| compound | symmetry | functional | unit cell volume (Z = 1) [Å³] | volume per atom [Å³] |
|---|---|---|---|---|
| AlScAg2O4 | P-3m1 | SevenNet-0 (machine-learned potential) | 102.4 | 12.81 |